trigonal ordered CdS0.5Te0.5 (P3m1)
functional: DFT (LDA)
unit cell volume (4 atoms): 115.1 Å³

orthorhombic manganese iron boride MnFe3B (Pbcm)
functional: DFT-r2SCAN
unit cell volume (20 atoms): 215.2 Å³

monoclinic yttrium sesquioxide (C2/m)
functional: PET-OMat-S+D3(BJ) (machine-learned potential)
unit cell volume (Z = 2): 134.6 Å³

rhombohedral PdCu2Zn2 intermetallic (R-3m)
functional: r2SCAN+SOC
unit cell volume (hexagonal axes): 194.0 Å³
number of atoms in the cell: 15

rhombohedral HgInSbTe (R3m)
functional: r2SCAN+rVV10
unit cell volume (hexagonal axes): 418.1 Å³
number of atoms in the cell: 12

tetragonal Y4FeZn3 intermetallic (P4/mmm)
functional: DFT-r2SCAN
unit cell volume: 178.5 Å³
number of atoms in the cell: 8

monoclinic cobalt titanium bromide Co3Ti2Br12 (Cm)
functional: r2SCAN+U+rVV10
unit cell volume: 904.4 Å³
number of atoms in the cell: 34
volume per atom: 26.60 Å³

monoclinic ordered Mg0.25Zn0.75Sb (Pc)
functional: r2SCAN+rVV10
unit cell volume (16 atoms): 400.3 Å³
volume per atom: 25.02 Å³

tetragonal hafnium germanide Hf2Ge (I4/mcm)
functional: DFT-PBE
unit cell volume: 235.6 Å³
number of formula units Z: 4

tetragonal cesium vanadium oxide Cs2V3O8 (P4bm)
functional: r2SCAN+U
unit cell volume: 484.4 Å³
number of formula units Z: 2

Sc2InGaN4 (P4mm)
functional: PET-OMAD-S+D3(BJ) (machine-learned potential)
unit cell volume: 87.21 Å³
number of formula units Z: 1

tetragonal bismuth plutonium oxide BiPuO4 (I41/amd)
functional: r2SCAN+U
unit cell volume (24 atoms): 319.2 Å³

CaBi2O4 (C2/m)
functional: DFT-HSE06
unit cell volume: 245.2 Å³
number of formula units Z: 2
volume per atom: 17.51 Å³

orthorhombic indium orthoniobate (Cmmm)
functional: CHGNet 0.3.0 (machine-learned potential)
unit cell volume: 154.2 Å³
number of formula units Z: 2

rhombohedral Ba3Sb2O8 (R-3m)
functional: PET-OMat-S (machine-learned potential)
unit cell volume (hexagonal axes, 39 atoms): 715.3 Å³
volume per atom: 18.34 Å³

monoclinic niobium carbide Nb5C2 (C2/c)
functional: DFT-r2SCAN
unit cell volume (28 atoms): 414.4 Å³

TiV4Mo (Cmmm)
functional: DFT-HSE06
unit cell volume (12 atoms): 168.2 Å³
volume per atom: 14.01 Å³

orthorhombic Sr2OIF (Cmme)
functional: r2SCAN+rVV10
unit cell volume (20 atoms): 484.2 Å³
volume per atom: 24.21 Å³

monoclinic In7N2P3As2 (Cm)
functional: GFN1-xTB (tight binding)
unit cell volume (Z = 2): 657.6 Å³

trigonal Mg2SeTe (P3m1)
functional: DFT-r2SCAN
unit cell volume: 119.6 Å³
number of formula units Z: 1
volume per atom: 29.89 Å³

NaBaCu2Sb2 (P-3m1)
functional: r2SCAN+rVV10
unit cell volume: 154.4 Å³
number of atoms in the cell: 6

Ba2InNbO6 (Fm-3m)
functional: r2SCAN+rVV10
unit cell volume (Z = 4): 568.0 Å³
volume per atom: 14.20 Å³

hexagonal molybdenum mononitride (P63/mmc)
functional: DFT-HSE06
unit cell volume (8 atoms): 78.14 Å³
volume per atom: 9.768 Å³

hexagonal NaNi2Ga intermetallic (P63/mmc)
functional: DFT-r2SCAN
unit cell volume: 146.2 Å³
number of atoms in the cell: 8

NaAgSe (F-43m)
functional: DFT-r2SCAN
unit cell volume: 275.0 Å³
number of atoms in the cell: 12

monoclinic iridium bismuth phosphide IrBiP (P21/c)
functional: DFT-PBEsol
unit cell volume (Z = 4): 235.0 Å³
volume per atom: 19.58 Å³

orthorhombic Ba2Au4ZnGaIn2 (C222)
functional: DFT-HSE06
unit cell volume: 501.1 Å³
number of formula units Z: 2
volume per atom: 25.05 Å³

hexagonal CaIn2 intermetallic (P63/mmc)
functional: DFT-r2SCAN
unit cell volume: 162.2 Å³
number of formula units Z: 2

hexagonal Mg2Mn2RuAu intermetallic (P6222)
functional: DFT-PBE
unit cell volume (Z = 3): 323.8 Å³

tetragonal tantalum gallium silicide Ta4GaSi (I422)
functional: DFT-r2SCAN
unit cell volume (Z = 2): 196.7 Å³

trigonal platinum zirconium sulfide PtZrS2 (P3m1)
functional: DFT-r2SCAN
unit cell volume: 78.04 Å³
number of atoms in the cell: 4

hexagonal barium molybdenum telluride BaMo3Te3 (P63/m)
functional: r2SCAN+rVV10
unit cell volume: 363.2 Å³
number of formula units Z: 2